Y2SnSe4 [R-3m, No. 166], scheme: MBD-FI, parts: layers by HSE06+TS (on r2SCAN+rVV10's structures) => HSE06 exfoliation energy E_exf with TS dispersion correction 26.5 meV Å⁻²
AlAsO3 [R-3], scheme: MBD-FI, parts: layers by HSE06+TS (on r2SCAN+D4's structures) => HSE06 exfoliation energy E_exf with TS dispersion correction 21.33 meV Å⁻²